We ran PET-OMAD-S (machine-learned potential) on Ga5AlN3As3 (P3m1, trigonal) and found that its lowest optical phonon at the zone centre (negative if imaginary) is 37.26 cm⁻¹.
When KPuMo2O8 (P-3m1) is calculated with r²SCAN+U, the magnetisation is 0.25 T.
We ran r²SCAN with HSE06 band edges on the point defect v_{O} in brookite (titanium dioxide) (8c site (0.18, 0.51, 0.35), most favorable growth conditions for this defect) (remark: further charges may be stable) and found that its formation energy with Fermi level in mid gap is -1.77 eV.
When Ca2FeTa2O8 (C2/c) is calculated with r²SCAN+U, the sizes of spin moments (with spin-orbit coupling, Fe) is 3.42 μB and the net spin moment (with spin-orbit coupling) is 4.00 μB per formula unit.
When C10H16Cl2N2O4 (P21/c, monoclinic) is calculated with r²SCAN+rVV10, the formation energy is -0.36 eV per atom.
When Y2NiGe6 (Amm2, orthorhombic) is calculated with r2SCAN, the width of hyperbolic range is 0.00 eV and the mean interband ε2 from 800 to 2500 nm is 39.
When Y2Fe2Cl (P63/mmc, hexagonal) is calculated with r2SCAN, the formation energy is -0.66 eV per atom.
We ran HSE06 with spin–orbit coupling on hole transport in K2(OH)Br (P21/m, monoclinic) and found that its Seebeck coefficient at 600 K (doping 1e+18 per cm³) is 766 μV/K, its Seebeck coefficient at 600 K (doping 1e+19 per cm³) is 567 μV/K, its Seebeck coefficient at 600 K (doping 1e+20 per cm³) is 370 μV/K and its Seebeck coefficient at 600 K (doping 1e+21 per cm³) is 185 μV/K.
We ran r2SCAN on Ni4Rh3Ir (C2/m, monoclinic) and found that its electrons per atom (filled shells, Ni 3d) is 8.7, its band centre from the Fermi level (filled shells, Ni 3d) is -2.34 eV, its electrons per atom (filled shells, Rh 4d) is 8.3, its band centre from the Fermi level (filled shells, Rh 4d) is -3.02 eV, its electrons per atom (filled shells, Ir 5d) is 8.0 and its band centre from the Fermi level (filled shells, Ir 5d) is -3.37 eV.
We ran r2SCAN on Sm2Ni2In (Cmmm) and found that its field gradient Vzz (Ni) is 5.25 ×10²¹ V/m², its field gradient's asymmetry (Ni) is 0.56, its quadrupole coupling size (Ni) is 20.6 MHz, its highest NQR line (Ni) is 10.8 MHz, its field gradient Vzz (In) is -10.7 ×10²¹ V/m² and its field gradient's asymmetry (In) is 0.31.
We ran r²SCAN+D3(BJ) on V2MoTe6 (C2/m) (-0.75% uniaxial strain along [010]) and found that its longest distance from Te to its first shell of neighbours is 2.828 Å and its mean transverse strain is 0.140 %.
We ran r2SCAN on SrCu3Ge2 (C2/m, monoclinic) and found that its states at the Fermi level is 0.41 per eV per atom.
When CrRh5Ir2 (I4/mmm, tetragonal) is calculated with r2SCAN, the mean Bader basin volume (Cr) is 9.7 Å³, the mean Bader basin volume (Rh) is 14.2 Å³ and the mean Bader basin volume (Ir) is 14.8 Å³.
When the (0001) surface of Ac2Ni2Cl (R-3m) is calculated with RPBE (remark: on the Ac side of (0001), next to Ac), the barrier to splitting gaseous H2 in RPBE is 0.30 eV, the transition-state energy for splitting H2 in RPBE is 0.30 eV and the energy of H2's fragments side by side in RPBE is -0.74 eV.
When MnCo3Pt4 (Pmma, orthorhombic) is calculated with r2SCAN, the states at Fermi level with spin-orbit coupling is 0.54 per eV per atom and the cohesive energy with spin-orbit coupling is 4.96 eV/atom.
When Ca4SbAsO (I4mm, tetragonal) is calculated with HSE06, the theoretical band gap is 1.82 eV.
When Fm-3m Pd(111) on Fm-3m BaSe(100) is calculated with r²SCAN+rVV10, the shortest distance across is 2.50 Å and the interface dipole is 2.19 eV.
We ran r2SCAN on YSc4N5 (C2/m, monoclinic) and found that its formation energy is -2.09 eV per atom.
We ran r²SCAN+rVV10 on C16H22Br2N2 (P-1, triclinic) and found that its energy above hull is 158 meV/atom, its cohesive energy is 4.58 eV/atom and its density is 1.70 g/cm³.
When CrFeSe2 (P-4m2) is calculated with rVV10 (remark: not the ground state), the lowest optical phonon at the zone centre (negative if imaginary) is 101.8 cm⁻¹.
We ran r2SCAN on Nb6AuIn (P4/mmm) and found that its volume is 18.1 Å³ per atom.
When CsTiSnBr6 (C2, monoclinic) is calculated with r²SCAN+U+rVV10, the field gradient Vzz (Cs) is 4.28 ×10²¹ V/m², the field gradient's asymmetry (Cs) is 0.51, the quadrupole coupling size (Cs) is 0.355 MHz, the highest NQR line (Cs) is 0.074 MHz, the field gradient Vzz (Ti) is 6.67 ×10²¹ V/m² and the field gradient's asymmetry (Ti) is 0.04.
We ran the Bethe-Salpeter equation (on r²SCAN's bands) on SrCaHf2O6 (Pmn21, orthorhombic) and found that its binding energy of the lowest singlet exciton by the Bethe-Salpeter equation is 0.552 eV, its height of the first bright exciton above the lowest singlet is 34 meV, its separation of the lowest singlet from the first that isn't dark is 34 meV, its total oscillator strength of the first bright exciton is 1.00 per nm³, its best-polarised oscillator strength of the first bright exciton is 3.0 per nm³ and its height of the lowest singlet exciton above the lowest triplet is 49.7 meV.
When K2CuTaSe4 (Fddd, orthorhombic) is calculated with r²SCAN+rVV10, the mean on site force constant (K) is 20 N/m, the mean on site force constant (Cu) is 76 N/m, the mean on site force constant (Ta) is 391 N/m and the mean on site force constant (Se) is 127 N/m.